Calculated properties

crystal & symmetry & system & theory & remark & defect's deepest level, from the nearer band edge [eV] & Zn's acceptor level above the valence-band top [eV] \\
\hline
LaMg3Sb3 & R-3 & Zn_La & a hydrogen-like model (on r2SCAN+rVV10's band mass) & a hydrogen-like estimate & 0.01 & 0.01 \\